{"formula": "YNi2SbO6", "sg": "R3", "xc": "r2SCAN+U", "unit cell volume (hexagonal axes) [Å³]": 345.9, "number of atoms in the cell": 30}
{"formula": "As2O3", "sg": "P6_3mc", "xc": "TM", "unit cell volume (Z = 4) [Å³]": 241.2}
{"formula": "Rh2BiSb", "sg": "Pmn21", "xc": "r2SCAN meta-GGA", "unit cell volume [Å³]": 156.6, "number of atoms in the cell": 8, "volume per atom [Å³]": 19.57}
{"formula": "TaMoN2", "sg": "P-6m2", "xc": "GGA-PBEsol", "volume of the unit cell (4 atoms) [Å³]": 41.13, "volume per atom [Å³]": 10.28}
{"formula": "Ag8FeSb7S8", "sg": "Cm", "xc": "r2SCAN+rVV10", "volume of the unit cell (Z = 2) [Å³]": 1238}
{"formula": "C12H12S4", "sg": "P2_1/c", "xc": "rVV10", "remark": "doubtful: the cell isn't fully relaxed", "cell volume (112 atoms) [Å³]": 1127}
{"formula": "ScHfCu2", "sg": "P4/mmm", "xc": "PET-OMat-S (machine-learned potential)", "cell volume V [Å³]": 68.53, "number of formula units Z": 1, "volume per atom [Å³]": 17.13}
{"formula": "HfTiVTe6", "sg": "P3m1", "xc": "r2SCAN+D3(BJ)", "unit cell volume (9 atoms) [Å³]": 248.5}
{"formula": "ThOsO4Cl4", "sg": "F-43m", "xc": "r2SCAN+rVV10", "cell volume V (40 atoms) [Å³]": 1272}
{"formula": "LaAg3Sb2", "sg": "I4/mmm", "xc": "r2SCAN+rVV10", "unit-cell volume [Å³]": 558.7, "number of atoms in the cell": 24, "volume per atom [Å³]": 23.28}
{"formula": "SnSe", "sg": "R-3m", "xc": "HSE06 hybrid DFT", "conventional cell volume (hexagonal axes) [Å³]": 387.6, "number of formula units Z": 6}
{"formula": "Ba4MgS5", "sg": "R-3m", "xc": "DFT-LDA", "volume of the unit cell (hexagonal axes) [Å³]": 841.4, "number of atoms in the cell": 30, "volume per atom [Å³]": 28.05}
{"formula": "Fe3Co3Pt2", "sg": "Pmmm", "xc": "optB88-vdW", "volume of the unit cell [Å³]": 101.4, "number of formula units Z": 1}
{"formula": "Ag3Pt", "sg": "Pm-3m", "xc": "revPBE", "volume of the conventional unit cell (4 atoms) [Å³]": 69.93}
{"formula": "SnGe6Si", "sg": "P3m1", "xc": "optB88-vdW", "unit-cell volume [Å³]": 202.2, "number of formula units Z": 1}
{"formula": "Rb2Ti6O13", "sg": "C2/m", "xc": "r2SCANh", "unit cell volume [Å³]": 541.8, "number of atoms in the cell": 42, "volume per atom [Å³]": 12.90}
{"formula": "IrF5", "sg": "Cmcm", "xc": "GGA-PBE", "volume of the conventional unit cell (Z = 4) [Å³]": 495.4}
{"formula": "AgAuSn", "sg": "R-3m", "xc": "PET-MAD-S 1.6 (machine-learned potential)", "unit cell volume (hexagonal axes, 18 atoms) [Å³]": 390.9}
{"formula": "K4H3F", "sg": "Pm-3m", "xc": "GGA-PBEsol", "volume of the unit cell (8 atoms) [Å³]": 164.0, "volume per atom [Å³]": 20.50}
{"formula": "ZrTi2Co2Si3", "sg": "Cmcm", "xc": "r2SCAN meta-GGA", "conventional cell volume (32 atoms) [Å³]": 450.6}
{"formula": "Ba3IrO5", "sg": "Immm", "xc": "r2SCAN meta-GGA", "unit cell volume [Å³]": 300.1, "number of formula units Z": 2}
{"formula": "HfMoAl", "sg": "Cmcm", "xc": "r2SCAN meta-GGA", "volume of the unit cell (Z = 8) [Å³]": 421.2, "volume per atom [Å³]": 17.55}
{"formula": "CaFeO3", "sg": "Pnma", "xc": "r2SCAN meta-GGA", "unit cell volume [Å³]": 210.6, "number of atoms in the cell": 20}
{"formula": "Pt2InGa", "sg": "P2_1/m", "xc": "r2SCAN meta-GGA", "volume of the conventional unit cell [Å³]": 146.4, "number of formula units Z": 2, "volume per atom [Å³]": 18.30}
{"formula": "YSc2P3", "sg": "P4/mmm", "xc": "PET-MAD-S 1.6 (machine-learned potential)", "unit cell volume [Å³]": 243.6, "number of formula units Z": 2}
{"formula": "W2Ru", "sg": "P4/mmm", "xc": "PET-MAD-S 1.6 (machine-learned potential)", "unit cell volume [Å³]": 91.00, "number of formula units Z": 2}
{"formula": "Mg3NiPd2Ga3", "sg": "P-62m", "xc": "GGA-PBEsol", "unit cell volume (9 atoms) [Å³]": 139.8, "volume per atom [Å³]": 15.53}
{"formula": "kotoite-type Ni3(BO3)2", "xc": "HSE06 hybrid DFT", "cell volume V [Å³]": 200.2, "number of formula units Z": 2}
{"formula": "YMoSbO7", "sg": "R-3", "xc": "r2SCAN+rVV10", "cell volume V (hexagonal axes) [Å³]": 883.2, "number of atoms in the cell": 60, "volume per atom [Å³]": 14.72}
{"formula": "Cu5Ti2I13", "sg": "P1", "xc": "r2SCAN+rVV10", "unit cell volume (Z = 1) [Å³]": 630.6}
{"formula": "Ca2PI", "sg": "R3m", "xc": "PET-OMAD-S (machine-learned potential)", "unit-cell volume (hexagonal axes, Z = 3) [Å³]": 347.4}
{"formula": "NaCl-type UN", "xc": "DFT-LDA", "conventional cell volume (8 atoms) [Å³]": 109.6}